{"compound": "beta-ferric oxide", "method": "r2SCAN+U", "D_calc [g/cm3]": 5.07, "E_compound − E_competing phases [meV/atom]": 39, "lab value": "Fe2O3 (haematite, R-3c): density = 5.3 g/cm³ (specific gravity)"}
{"compound": "YHfN2", "space_group": "R-3m, no. 166", "method": "r2SCAN", "D_calc [g/cm3]": 9.52, "cohesive energy (E_coh) [eV atom⁻¹]": 6.99, "DOS(EF) [per eV per atom]": 0.212}
{"compound": "InSbSe", "space_group": "P-3m1, no. 164", "method": "r2SCAN+rVV10", "D_calc [g/cm3]": 5.65, "cohesive energy (E_coh) [eV atom⁻¹]": 3.13, "DOS(EF) [per eV per atom]": 0.042}
{"compound": "TiCoH4", "space_group": "Cmcm, no. 63", "method": "r2SCAN", "D_calc [g/cm3]": 4.74, "cohesive energy (E_coh) [eV atom⁻¹]": 3.27, "DOS(EF) [per eV per atom]": 0.36}